Computed values

We ran RPBE on cubic perovskite BaZrO3 and found that its volume of the unit cell (5 atoms) is 77.36 Å³ and its volume per atom is 15.47 Å³.